Simulation summary

PBE+D3(BJ)-ATM predicts that cristobalite-like BPO4 has a cell volume V of 127.5 Å³ and a number of atoms in the cell of 12.
HSE06+D3 predicts that orthorhombic PbO has a unit-cell volume (8 atoms) of 147.8 Å³ and a volume per atom of 18.48 Å³.
PET-OMat-S (machine-learned potential) predicts that CuMn2GeO6 [R3] has a unit-cell volume (hexagonal axes, 30 atoms) of 314.0 Å³.
r2SCAN+rVV10 predicts that TiSnF8 [Pmn2_1] has a unit-cell volume of 255.2 Å³ and a number of atoms in the cell of 20.
DFT (PBEsol) predicts that beta1-Ni3Si has a cell volume V (Z = 1) of 41.64 Å³.
HSE06 hybrid DFT predicts that L12 Ni3Co [Pm-3m] has a unit cell volume (4 atoms) of 44.27 Å³.
DFT (PBEsol) predicts that Li2(IO3)2(O2) [P1] has a volume of the unit cell of 177.0 Å³, a number of atoms in the cell of 12 and a volume per atom of 14.75 Å³.
optB88-vdW gives ZnCdAt4 [P2221] a volume of the unit cell (12 atoms) of 506.7 Å³.
DFT (PBEsol) gives CsPbGeO3F [P-6m2] a cell volume V of 144.8 Å³ and a number of atoms in the cell of 7.
DFT (PBE) predicts that Ti4GaAl3 [Pmmm] has a volume of the conventional unit cell of 128.8 Å³, a number of formula units Z of 1 and a volume per atom of 16.10 Å³.
r2SCAN meta-GGA gives SrLaRh2Ga4 [Amm2] a unit cell volume (Z = 2) of 328.5 Å³ and a volume per atom of 20.53 Å³.
r2SCAN+rVV10 gives MgCd2Se2Te [Cm] a volume of the unit cell (Z = 2) of 357.8 Å³.
HSE06 hybrid DFT gives Rb4Sr4AsPBi2 [I4mm] a cell volume V (24 atoms) of 1039 Å³.
HSE03 gives HgScAu2Si2 [Amm2] a unit-cell volume (12 atoms) of 221.0 Å³.
HSE06 hybrid DFT predicts that HgIn4Bi4Se [R3m] has a unit cell volume (hexagonal axes, 30 atoms) of 1104 Å³ and a volume per atom of 36.79 Å³.
PET-OMat-S (machine-learned potential) predicts that CoPdAg2In [P3m1] has a conventional cell volume of 93.21 Å³ and a number of atoms in the cell of 5.
r2SCAN meta-GGA predicts that Cs2Li4Br3Cl3 [I222] has a volume of the conventional unit cell of 663.9 Å³ and a number of atoms in the cell of 24.
r2SCAN+rVV10 gives Ti4NiAg [P4/mmm] a volume of the unit cell of 93.84 Å³ and a number of formula units Z of 1.
r2SCAN meta-GGA predicts that NiPd [Pmma] has a volume of the conventional unit cell of 156.2 Å³ and a number of formula units Z of 6.
r2SCAN meta-GGA predicts that PbO2 [Fm-3m] has a unit-cell volume of 151.4 Å³, a number of formula units Z of 4 and a volume per atom of 12.62 Å³.
DFT (PBEsol) predicts that NbTi2C2 [R-3m] has a volume of the unit cell (hexagonal axes) of 182.2 Å³ and a number of atoms in the cell of 15.
HSEsol predicts that In4C4PH12ClF12 [F-43m] has a unit cell volume of 1469 Å³, a number of formula units Z of 4 and a volume per atom of 10.80 Å³.
DFT (PBEsol) gives Au7Ag5 [C2/m] a unit cell volume of 403.8 Å³ and a number of atoms in the cell of 24.
r2SCAN+SOC predicts that NbPdGe [Pnma] has a volume of the unit cell of 190.3 Å³ and a number of formula units Z of 4.
r2SCAN+rVV10 predicts that NbOI3 [C2] has a unit-cell volume (20 atoms) of 626.2 Å³.
DFT (PBEsol) predicts that Ru3Co2Ga5 [R-3m] has a conventional cell volume (hexagonal axes, Z = 3) of 380.3 Å³.
r2SCAN meta-GGA gives CuCd2ScTe4 [Fmm2] a cell volume (32 atoms) of 1048 Å³ and a volume per atom of 32.76 Å³.
r2SCAN meta-GGA predicts that Ca3V2O8 [C2/c] has a unit cell volume (Z = 4) of 657.3 Å³ and a volume per atom of 12.64 Å³.
DFT (PBEsol) gives Al7Bi3As2Sb2 [R3m] a cell volume V (hexagonal axes) of 1196 Å³ and a number of formula units Z of 3.
GFN1-xTB (tight binding) predicts that In3GaN4 [P-43m] has a unit cell volume of 128.5 Å³ and a number of formula units Z of 1.
PET-OMAD-S (machine-learned potential) predicts that GaAlNSb [P3m1] has a cell volume of 70.20 Å³ and a number of atoms in the cell of 4.
r2SCAN+D3(BJ) gives C18H10Te4 [P-1] a cell volume V of 415.4 Å³ and a number of atoms in the cell of 32.